Within r2SCAN+rVV10, Pd2ThH [I4/mmm] is found to have a cell volume (Z = 4) of 252.5 Å³.
Within PBE, Fe4O11P2 [P-1] is found to have a cell volume (Z = 1) of 237.5 Å³.
ordered Cd0.75Zn0.25Te [Pmc2_1] was studied in r2SCAN+rVV10, where its cell volume (16 atoms) equals 526.2 Å³.
Within PBEsol, NiIr4 [I4/m] is found to have a cell volume of 134.3 Å³ and a number of formula units Z of 2.
Within r2SCAN, Hf3Pd2NiGaAl2 [Amm2] is found to have a cell volume of 298.8 Å³ and a number of atoms in the cell of 18.
Sn2GeSi [Pm] was studied in PBE+D3, where its cell volume equals 345.0 Å³ and its number of formula units Z equals 3.
Within r2SCAN+U+rVV10, MnK3Cl5 [I4/mcm] is found to have a cell volume (36 atoms) of 979.9 Å³.
CsAuZnTeSe [C2/m] was studied in HSE06, where its cell volume equals 666.4 Å³, its number of atoms in the cell equals 20 and its volume per atom equals 33.32 Å³.
ordered Hf0.5Zr0.5N [P4/mmm] was studied in PBEsol, where its cell volume (4 atoms) equals 46.31 Å³.
Ga2S3 [R-3c] was studied in r2SCAN+rVV10, where its cell volume (hexagonal axes, Z = 6) equals 540.0 Å³.
Within r2SCAN, GaNbGe [Fdd2] is found to have a cell volume of 390.7 Å³ and a number of atoms in the cell of 24.
AlFe3Nb2 [P4/mmm] was studied in PBEsol, where its cell volume equals 78.50 Å³ and its number of atoms in the cell equals 6.
Within r2SCAN, LiCo2S4 [Fd-3m] is found to have a cell volume of 875.3 Å³ and a number of formula units Z of 8.
Within optB86b-vdW, spinel Cr2CdO4 is found to have a cell volume (56 atoms) of 639.0 Å³.
Within r2SCAN+rVV10, Pt2Sr3Sb4 [C2/m] is found to have a cell volume of 492.3 Å³ and a number of atoms in the cell of 18.
TlSrO2Br [P2_1/m] was studied in PBEsol, where its cell volume (10 atoms) equals 244.1 Å³.